Simulation summary

According to PBEsol, Re$_8$Mo (space group I4/mmm, no. 139) has a density of states within about 0.2 eV of the Fermi level of 1.010 states/eV per atom. At the PBEsol level, CuNi$_5$ (space group P$\bar{6}$m2, no. 187) shows a density of states within about 0.2 eV of the Fermi level of 1.681 states/eV per atom, a spin polarisation near the Fermi level of -77.83 % and a largest spin moment on one atom of 0.672 μB. According to BEEF-vdW, the Al$_2$CuRu$_3$ (10$\bar{1}$0) surface (space group P$\bar{3}$m1, no. 164) (10.9 Å slab) has a density of states within about 0.2 eV of the Fermi level of 0.868 states/eV per atom. According to r²SCAN+SOC, Ag$_3$Nb$_5$ (space group Cmm2, no. 35) has a density of states within about 0.2 eV of the Fermi level of 0.797 states/eV per atom. At the PBEsol level, the Sn$_7$Ti$_{10}$ (10$\bar{1}$1) surface (space group P$\bar{3}$1m, no. 162) (8.7 Å slab) shows a density of states within about 0.2 eV of the Fermi level of 1.139 states/eV per atom. At the rev-vdW-DF2 level, SnSe (space group P3m1, no. 156) (using the SnS cell parameters) (remark: doubtful: it relaxed to a cell whose proportions differ from the given one's by over 8%) shows a density of states within about 0.2 eV of the Fermi level of 0.133 states/eV per atom. According to rVV10, CuBrCl (space group P2$_1$/m, no. 11) (using the AgBrCl cell parameters) has a density of states within about 0.2 eV of the Fermi level of 0.550 states/eV per atom, a spin polarisation near the Fermi level of 4.46 % and a largest spin moment on one atom of 0.401 μB. According to LDA (VWN), Cu$_3$Pt$_2$Ni (space group Pmmm, no. 47) has a density of states within about 0.2 eV of the Fermi level of 0.905 states/eV per atom, a spin polarisation near the Fermi level of -25.77 % and a largest spin moment on one atom of 0.516 μB. At the r2SCAN level, the (001) surface of AgZn4 (space group C2/m) (11.0 Å film) shows a density of states within about 0.2 eV of the Fermi level of 0.254 states/eV per atom. At the LAK level, intermetallic W2Mo4RuIr (space group Pmmm, orthorhombic) shows a density of states within about 0.2 eV of the Fermi level of 0.954 states/eV per atom. According to HSE06, ZnNiAuLa (space group R3m, no. 160) has a density of states within about 0.2 eV of the Fermi level of 0.483 states/eV per atom and a mean Fermi velocity of 5.724 10⁵ m/s. At the LDA level, 1T-PdTe$_2$ (under uniaxial strain of -1.5% in the [0001] direction) shows a density of states within about 0.2 eV of the Fermi level of 0.478 states/eV per atom, a mean Fermi velocity of 6.763 10⁵ m/s, an energy relative to the unstrained cell of 0.981 meV/atom and a uniaxial stress, positive in tension of -0.892 GPa. At the r2SCAN level, Mo$_3$Ta$_2$ (space group I4/mmm, no. 139) shows a density of states within about 0.2 eV of the Fermi level of 0.508 states/eV per atom, a shear modulus (Hill average) of 98.68 GPa, a Young's modulus (Hill average) of 261.3 GPa, an elastic constant C11 of 439.3 GPa, an elastic constant C12 of 146.9 GPa and an elastic constant C13 of 156.9 GPa. According to OFR2, a (001)-cut slab of Nb$_3$Ti$_3$Zr (approximately 15 Å thick, indexed in the ordered unit cell, with Hf on the outermost Zr sites) has a density of states within about 0.2 eV of the Fermi level of 1.513 states/eV per atom. According to r2SCAN, Ag$_2$Co$_4$NbTi (space group P$\bar{4}$m2, no. 115) (remark: doubtful: the cells may be in different spin or electronic states, so their differences needn't come from the stated change) has a density of states within about 0.2 eV of the Fermi level of 0.460 states/eV per atom, a spin polarisation near the Fermi level of -50.23 % and a largest spin moment on one atom of 1.264 μB. At the TPSS level, CuSrS$_2$ (space group P4/mmm, no. 123) shows a density of states within about 0.2 eV of the Fermi level of 0.283 states/eV per atom and a mean Fermi velocity of 6.680 10⁵ m/s. According to vdW-DF2, PtNi2Ge4 (space group R-3m) has a density of states within about 0.2 eV of the Fermi level of 0.355 states/eV per atom. According to r2SCAN, NiW$_7$ (space group I4/mmm, no. 139) (remark: doubtful: the average over energy may be far from the value at the Fermi level itself, and can even change the other way) has a density of states within about 0.2 eV of the Fermi level of 0.649 states/eV per atom. According to r2SCAN, Heusler-type Mn$_3$Si (remark: doubtful: the run may have ended in a false, metastable or unconverged electronic or spin state) has a density of states within about 0.2 eV of the Fermi level of 0.438 states/eV per atom, a mean Fermi velocity of 2.918 10⁵ m/s, a spin polarisation near the Fermi level of -90.77 % and a largest spin moment on one atom of 1.652 μB. Experiment gives it an ordered moment of 1.72 μB (DO3, for Mn, B site). At the r2SCAN level, Au2AgSn2 (space group P-3m1) (on the lattice of Pd2AgSn2) (remark: doubtful) shows a density of states within about 0.2 eV of the Fermi level of 0.316 states/eV per atom. According to PBEsol+SOC, PdSiTe (space group F-43m) has a density of states within about 0.2 eV of the Fermi level of 0.224 states/eV per atom and a mean Fermi velocity of 4.879 10⁵ m/s. At the optPBE-vdW level, AlHf$_2$SiGe (space group Imm2, no. 44) shows a density of states within about 0.2 eV of the Fermi level of 0.397 states/eV per atom. According to r2SCAN, Mn$_2$La$_3$N$_3$P$_2$ (space group I4/mmm, no. 139) has a density of states within about 0.2 eV of the Fermi level of 0.129 states/eV per atom, a spin polarisation near the Fermi level of 39.66 % and a largest spin moment on one atom of 1.974 μB. According to TM, NiFe$_2$As (space group I4/mmm, no. 139) has a density of states within about 0.2 eV of the Fermi level of 0.512 states/eV per atom, a mean Fermi velocity of 3.603 10⁵ m/s, a spin polarisation near the Fermi level of -0.77 % and a largest spin moment on one atom of 2.599 μB. According to PBEsol, Sn$_4$MgSe$_5$ (space group R$\bar{3}$m, no. 166) has a density of states within about 0.2 eV of the Fermi level of 0.038 states/eV per atom, a shear modulus (Hill average) of 29.06 GPa, a Young's modulus (Hill average) of 74.52 GPa, an elastic constant C11 of 91.49 GPa, an elastic constant C12 of 32.96 GPa and an elastic constant C13 of 45.49 GPa. At the HISS level, a (100)-cut slab of In$_2$Pd$_4$Ca (approximately 8 Å thick, indexed in the ordered unit cell, with Tl on the outermost In sites) (remark: doubtful) shows a density of states within about 0.2 eV of the Fermi level of 0.324 states/eV per atom. According to r2SCAN, MoNb$_3$Ti$_2$C$_4$ (space group P3m1, no. 156) has a density of states within about 0.2 eV of the Fermi level of 0.719 states/eV per atom. At the PBEsol level, Ir$_2$MoCr (space group P2/m, no. 10) shows a density of states within about 0.2 eV of the Fermi level of 0.795 states/eV per atom. According to PBEsol, SnNiAu (space group P$\bar{6}$2m, no. 189) (+1.6% equibiaxial strain in (11$\bar{2}$0)) has a density of states within about 0.2 eV of the Fermi level of 0.542 states/eV per atom and a mean in-plane stress, positive in tension of 0.916 GPa. At the r²SCAN+rVV10 level, ZnCoTi (space group Cmcm, no. 63) (using the ZrCoZn cell parameters) shows a density of states within about 0.2 eV of the Fermi level of 0.528 states/eV per atom. At the AM05 level, Cr$_2$NbSi (space group Ama2, no. 40) shows a density of states within about 0.2 eV of the Fermi level of 0.657 states/eV per atom. At the r2SCAN level, Ir$_2$BaAs$_2$ (space group I4/mmm, no. 139) shows a density of states within about 0.2 eV of the Fermi level of 0.518 states/eV per atom.